According to DFT-PBEsol, Ag4 Ge1 Si1 Te6 (Cm, #8) has a lowest zone-centre optic mode frequency (negative when imaginary) of 25.50 cm^-1.

At the DFT-r2SCAN level, α-SnS (uniaxial [001] strain of -1%) shows a lowest zone-centre optic mode frequency (negative when imaginary) of 37.85 cm^-1, a directionally averaged lattice thermal conductivity κL at room temperature of 2.629 W/(m·K) and an average κL at room temperature (isotopically pure) of 2.697 W/(m·K). Measurements on unstrained SnS (Pnma) find a thermal conductivity of 3.03 W/(m K) (single crystal, 298 K, lattice part, before Se alloying).